First-principles data

crystal, space group, case, theory, result, experiment
BeMg2SeTe2, Imm2, -, PBEsol, onset of strong absorption (10 per μm) 3.405 eV; reflectance at 589 nm 23.24 %; refractive index at 589 nm 2.861; extinction coefficient at 589 nm 0.046; refractive index at 193 nm 1.587; extinction coefficient at 193 nm 2.406, -
MgLa2ZrO6, R-3, +1.5% biaxial strain in the (0001) plane, PBEsol, onset of strong absorption (10 per μm) 4.594 eV; reflectance at 589 nm 15.84 %; refractive index at 589 nm 2.322; extinction coefficient at 589 nm 0.000; refractive index at 193 nm 2.515; extinction coefficient at 193 nm 1.064, -
CaIrO3-type MgGeO3, -, -, HSE06, onset of strong absorption (10 per μm) 6.093 eV; reflectance at 589 nm 8.829 %; refractive index at 589 nm 1.845; extinction coefficient at 589 nm 0.000; refractive index at 193 nm 2.091; extinction coefficient at 193 nm 0.207, "MgGeO3 (phase not stated): refractive index 1.741 (at 589 nm, least principal value)"
Cs2TlCl5, I4mm, -, B3PW91, onset of strong absorption (10 per μm) 4.384 eV; reflectance at 589 nm 6.798 %; refractive index at 589 nm 1.705; extinction coefficient at 589 nm 0.000; refractive index at 193 nm 2.142; extinction coefficient at 193 nm 0.644, -
CsHg2TlTe2Se2, C2, -, PBEsol, onset of strong absorption (10 per μm) 1.610 eV; refractive index at 193 nm 1.399; extinction coefficient at 193 nm 1.601, -